Calculated properties

1. Zn4PdZr [P6/mmm]: r2SCAN energy above the ground-state hull 26 meV/atom, cohesive energy (E_coh) 3.00 eV/atom, density of states at the Fermi level 0.27 per eV per atom, unenhanced Sommerfeld coefficient γ 3.78 mJ/(mol K²), ρ 8.25 g/cm³